Crystal & Space group & Method & Remark & Result \\
\hline
Hf$_2$VTe$_6$ & C2/m & rVV10 & - & cell volume V (18 atoms) 537.5 Å³ \\
Cu$_2$NiSn & P4/mmm & optB88-vdW & - & cell volume V (Z = 1) 56.43 Å³ \\
PbCdSn$_2$Te$_4$ & P2/m & hybrid DFT (HSE06) & - & cell volume V (8 atoms) 253.0 Å³; volume per atom 31.62 Å³ \\
Cs2Eu2OTe2 & I4/mmm & r2SCAN+rVV10 & - & cell volume V 483.3 Å³; number of formula units Z 2 \\
CaInI$_3$ & R3m & r2SCAN+rVV10 & - & cell volume V (hexagonal axes, Z = 3) 690.7 Å³ \\
Mn$_2$Rh$_5$SnB$_2$ & P4/mbm & DFT (r2SCAN) & - & cell volume V (Z = 2) 265.4 Å³; volume per atom 13.27 Å³ \\
ZrTiAs & I4/mmm & PET-OMAD-S (machine-learned potential) & - & cell volume V 206.6 Å³; number of atoms in the cell 12; volume per atom 17.22 Å³ \\
Ag$_4$CuAu$_3$Bi$_4$ & I$\bar{4}$2m & MACE-MPA-0 (machine-learned potential) & - & cell volume V (24 atoms) 546.4 Å³; volume per atom 22.77 Å³ \\
Cs$_2$Si$_2$S$_5$ & C2/c & HSEsol & - & cell volume V (72 atoms) 2251 Å³ \\
Y$_3$GaO$_6$ & Cmc2$_1$ & hybrid DFT (HSE06) & - & cell volume V 528.4 Å³; number of formula units Z 4 \\
CsInO2 & R-3m & r2SCAN+D4 & - & cell volume V (hexagonal axes, Z = 3) 202.4 Å³ \\
GeC & P$\bar{4}$m2 & PET-OMAD-S (machine-learned potential) & doubtful: it relaxed to a cell whose proportions differ from the given one's by over 8% & cell volume V 97.72 Å³; number of formula units Z 4 \\
Mn5O8 & R-3m & PBE+U & - & cell volume V (hexagonal axes) 437.2 Å³; number of formula units Z 3 \\
La2Ni2In & P4/mbm & PET-OMat-S (machine-learned potential) & - & cell volume V (Z = 2) 227.4 Å³; volume per atom 22.74 Å³ \\
BiMnO3 & R3 & r2SCAN+U & - & cell volume V (hexagonal axes) 372.9 Å³; number of atoms in the cell 30 \\
CrNbO$_4$ & Pbcn & r2SCAN+U & - & cell volume V 258.5 Å³; number of atoms in the cell 24 \\